DFT results

r2SCAN predicts that Zr7C2 in C2/m has a unit-cell volume of 352.8 Å³ and a number of atoms in the cell of 18. r2SCAN+U predicts that LiCo2O4 in Imma has a unit-cell volume (Z = 4) of 258.2 Å³. PBEsol predicts that BaSrCuO2F2 in Cmcm has a unit-cell volume (28 atoms) of 427.3 Å³. r2SCAN gives Hg4ZnS5 in I-4m2 a unit-cell volume of 492.1 Å³ and a number of atoms in the cell of 20. PBEsol predicts that Sc2HfAlC in P4/mmm has a unit-cell volume (5 atoms) of 87.51 Å³. SevenNet-0 (machine-learned potential) gives Si2CGe in Fmm2 a unit-cell volume (Z = 4) of 265.0 Å³. r2SCAN predicts that LaRhB in P4/nmm has a unit-cell volume of 121.2 Å³, a number of formula units Z of 2 and a volume per atom of 20.20 Å³. LDA gives Ti5Mo3 in P4/mmm a unit-cell volume of 122.4 Å³ and a number of formula units Z of 1.